DFT results

crystal  space group  method  result
trigonal Li$_2$BaCaSb$_2$  #164  AM05  volume of the conventional unit cell 163.7 Å³; number of formula units Z 1
triclinic BaSr$_3$N$_4$Cl$_2$  #1  hybrid DFT (HSE06)  volume of the conventional unit cell 209.4 Å³; number of formula units Z 1; volume per atom 20.94 Å³
FeB-type ZrSi  -  DFT (r2SCAN)  volume of the conventional unit cell 141.3 Å³; number of formula units Z 4
rhombohedral LiRuF$_6$  #148  DFT (PBE)  volume of the conventional unit cell (hexagonal axes) 343.4 Å³; number of formula units Z 3
monoclinic HfTi$_7$N$_8$  #10  DFT (LDA)  volume of the conventional unit cell 150.9 Å³; number of formula units Z 1; volume per atom 9.432 Å³
HoAuCd  P-62m  DFT (r2SCAN)  volume of the conventional unit cell 199.8 Å³; number of atoms in the cell 9
rhombohedral Ga$_2$Se$_3$  #148  DFT (r2SCAN)  volume of the conventional unit cell (hexagonal axes) 663.6 Å³; number of formula units Z 6
tetragonal Tc$_2$Si  #139  DFT (r2SCAN)  volume of the conventional unit cell 79.02 Å³; number of formula units Z 2
trigonal SnTaS$_3$Se  #156  rVV10  volume of the conventional unit cell (6 atoms) 135.7 Å³
YVO4  I41/amd  DFT (PBEsol)  volume of the conventional unit cell 315.6 Å³; number of formula units Z 4
ScNiZn4  C2/m  DFT (r2SCAN)  volume of the conventional unit cell (Z = 4) 361.4 Å³
monoclinic MgGeO$_3$  #8  MACE-MPA-0 (machine-learned potential)  volume of the conventional unit cell 225.1 Å³; number of formula units Z 4; volume per atom 11.26 Å³